cubic IrPTe in P2$_1$3 / r2SCAN+rVV10 / volume of the conventional unit cell (12 atoms): 221.0 Å³